First-principles data

| Crystal | Space group | Case | Method | Tensile surface stress τ averaged over in-plane directions [N/m] |
|---|---|---|---|---|
| monoclinic Bi3Se2S2 | C2/m, monoclinic | (20-1) surface plane, top layer BiSe, then S | r²SCAN+rVV10 | 0.0 |
| orthorhombic CdHg2Se2S | Cmc21, orthorhombic | (110) surface plane, top layer HgCdSeS, then Hg2Se2 | r²SCAN+rVV10 | 0.3 |
| hexagonal Sc2AsSe | P63/mmc, hexagonal | (0001) surface plane, top layer a half-occupied layer of Se, then Sc | r2SCAN | -0.2 |
| 3R-silver iron oxide | - | (11-20) surface plane, top layer AgFeO2, then AgFeO2 | r²SCAN+U | 0.8 |